At the HSE06 level, the (111) surface of TlI (Cmcm) (ending in Tl over I, from the bulk band edges) shows a surface electron affinity χ of 3.13 eV. Experimentally, TlI (Cmcm) has a surface electron affinity of 3 eV (p-type). At the r2SCAN level, the (001) surface of Zr2Ni2GaBi (I-42d) (ending in 2 Ni over Zr, from the bulk band edges) shows a surface electron affinity χ of 3.83 eV.